Calculations on W3ReS8 in P-6m2, hexagonal with GFN1-xTB (tight binding) (remark: doubtful: it relaxed to a cell whose proportions differ from the given one's by over 8%) yield a unit cell volume (12 atoms) of 206.4 Å³.
With DFT (PBEsol), we obtain for MgAl2ZrO6 in P-3m1 a volume of the unit cell (10 atoms) of 105.6 Å³ and a volume per atom of 10.56 Å³.
Calculations on Lu8Nb8O31 in P1, triclinic with r2SCAN meta-GGA yield a unit cell volume of 566.8 Å³ and a number of atoms in the cell of 47.
With DFT-LDA, we obtain for 6R-lead iodide a cell volume V (hexagonal axes) of 354.3 Å³, a number of atoms in the cell of 9 and a volume per atom of 39.37 Å³.
Calculations on MnNi3S4 in P-43m, cubic with r2SCAN meta-GGA yield a volume of the conventional unit cell of 133.1 Å³ and a number of atoms in the cell of 8.
With rVV10, we obtain for Nb2Te in P4/nmm, tetragonal a unit-cell volume of 134.5 Å³ and a number of atoms in the cell of 6.
With r2SCAN meta-GGA, we obtain for Sc3Rh2Al in P4/mmm, tetragonal a volume of the unit cell of 104.9 Å³ and a number of atoms in the cell of 6.
With r2SCAN meta-GGA, we obtain for Ti3W3Re3Pd in P4/mmm a unit-cell volume (Z = 4) of 614.4 Å³.